Computed values

Task: estimate the r2SCAN+rVV10 result for Ba$_5$PbS$_6$ (C2/m).
Answer: electron effective mass for density of states calculations 1.1 m_0, conduction band effective density of states N$_c$ at 300 K 3e+19 cm⁻³, energy difference between the first and second conduction bands 0.52 eV, effective mass of holes 3.1 m_0, density-of-states mass m$_d$* for holes 9.0 m_0 and effective density of states for holes at T = 300 K 6.7e+20 cm⁻³